According to r2SCAN meta-GGA, La6C2O2N in C2/m (remark: metallic, and in good metals electrons carry most of the heat) has a bulk-to-shear modulus ratio of 1.78, a longitudinal elastic wave velocity (vl) of 4.75 km/s, a shear sound velocity of 2.69 km/s, a mean sound speed of 2.99 km/s, a Debye temperature TD of 324 K and a lower limit of lattice thermal conductivity of 0.75 W/mK.

According to r2SCAN meta-GGA, ScPd8Al2 in Immm has a maximum ρλ over the transport axes of 19.7 ×10⁻¹⁶ Ω m².

According to r2SCAN+rVV10, BaCaAg2As2 in P-3m1 has a largest phonon frequency in the Brillouin zone of 216 cm⁻¹, a highest zone-centre LO frequency of 216 cm⁻¹, a mean phonon frequency of 117 cm⁻¹, a Debye temperature from the mean lattice vibrational frequency of 225 K, a width of the largest phonon bandgap of 0 cm⁻¹ and a zero-point energy of 21.8 meV/atom.

At the r2SCAN meta-GGA level, Mg4ZnCdSe6 in C2/m shows a transverse wave speed cT in a polycrystalline solid of 2.764 km/s and a θD from elastic constants of 333.5 K.